DFT results

DFT (r2SCAN) predicts that Sr2PdGa3Ge4 (P-4m2) has an interband ε2 at 3 eV of 16 and an interband ε2 at 5 eV of 7.4.
DFT (r2SCAN) gives rhombohedral Pt₆Sc₂B (R3̄m) an interband ε2 at 3 eV of 17 and an interband ε2 at 5 eV of 9.3.
DFT (r2SCAN) gives tetragonal BiAg₂Mg₃ (P4/mmm) an interband ε2 at 3 eV of 5.4 and an interband ε2 at 5 eV of 2.8.
DFT (r2SCAN) gives cubic Ni₄AgSe₈ (F4̄3m) an interband ε2 at 0.5 eV of 14, an interband ε2 at 0.75 eV of 32, an interband ε2 at 1 eV of 30, an interband ε2 at 1.25 eV of 33, an interband ε2 at 1.5 eV of 21 and an interband ε2 at 2 eV of 13.